Simulation summary

Calculations on Cd1 Hf2 (I4/mmm) with DFT-r2SCAN (remark: metallic, and in good metals electrons carry most of the heat) yield a B/G of 1.97, a longitudinal wave velocity of 3.62 km s⁻¹, a transverse sound velocity of 1.99 km s⁻¹, an average sound velocity of 2.22 km s⁻¹, a ΘD of 237 K and a minimum lattice thermal conductivity of 0.54 W/(m·K).
With DFT-PBEsol, we obtain for the Ge1 Rb2 Zn1(010) surface (Cmcm) (slab thickness = 15.7 Å) a surface energy σ of 0.4 J/m2.
Calculations on Ir4 P4 Sc3 (Immm) with DFT-r2SCAN yield a product of resistivity and electron mean free path along the least favourable axis of 45.0 ×10⁻¹⁶ Ω m².
With DFT-r2SCAN, we obtain for Cu1 P3 Si2 (Cc) (300 K) a κL,a of 26 W/(m·K), a b-axis lattice thermal conductivity of 23 W/(m·K) and a lattice thermal conductivity κl in the c direction of 25 W/(m·K).